First-principles data

Q: What does r2SCAN meta-GGA give for Sc5Pd4Ag (P4/mmm)?
A: The elastic constant (C11) is 160 GPa, the elastic constant (C12) is 90.6 GPa, the elastic constant (C13) is 94.2 GPa, the elastic constant (C33) is 145 GPa, the elastic constant (C44) is 42.4 GPa and the elastic constant (C66) is 43.0 GPa.

Task: estimate the DFT (PBE) result for cubic BaTiO3 (Pm-3m).
Answer: energy of formation -3.09 eV/atom
Measurements on BaTiO3 (P4mm) find a formation enthalpy of -1659.8 kJ/mol (298 K).

Q: What does MS1 give for orthorhombic ZrHf₂O (Pnna)?
A: The density of states within about 0.4 eV of the Fermi level is 0.460 states/eV per atom.

Q: What does r2SCAN meta-GGA give for the 119Sn Mössbauer spectrum of LaNiIrSnP (P4/nmm)?
A: The isomer shift against CaSnO3 or SnO2 (Sn) is 1.66 mm/s, the quadrupole splitting (Sn) is 1.34 mm/s, the field gradient Vzz (Sn) is -16.2 ×10²¹ V/m² and the field gradient's asymmetry (Sn) is 0.00.

Task: estimate the PET-MAD-S 1.6 (machine-learned potential) result for cubic PbCuSc (F4̄3m).
Answer: bulk modulus 78 GPa

Q: What does r²SCAN shifted to the HSE06 gap give for T′-lanthanum copper oxide (I4/mmm)?
A: The refractive index at long wavelengths is 2.28, the electronic permittivity is 5.18, the refractive index at 589 nm is 2.48, the birefringence at long wavelengths is 0.421, the birefringence at 589 nm is 0.660 and the onset of direct absorption at 1 per μm is 2.91 eV.
Experiment gives La2CuO4 (Cmce) an electronic permittivity of 5.

Task: estimate the DFT (PBEsol) result for TaNbN2 (P-6m2).
Answer: bulk modulus 351 GPa

Q: What does r²SCAN+rVV10 give for triclinic C₉H₁₄Br₅Cu₂N (P1̄)?
A: The energy above hull is 123 meV/atom, the cohesive energy is 4.13 eV/atom and the density is 2.75 g/cm³.